| Crystal | Symmetry | Theory | Remark | Result |
|---|---|---|---|---|
| La17Al4Ge9N33 | F-43m | r2SCAN + spin-orbit coupling | - | energy separation of the spin-split valence bands 0.00 meV; conduction-band spin splitting 0.00 meV |
| Mn7SbO8(AsO4) | Imma | r2SCAN+U | the magnetic order is undecided | largest local moment 4.22 μ_B; magnetic polarization J 0.23 T; energy by which FM order is favored over the best competing order -42 meV per magnetic atom |
| NbSiAs | P4/nmm | r²SCAN | - | ε1 at 633 nm 19; imaginary part of the dielectric function at 633 nm 17 |
| NpAm6O12 | R-3 | r²SCAN | - | average on-site force constant of Np 528 N/m; average on-site force constant of Am 208 N/m; average on-site force constant of O 121 N/m |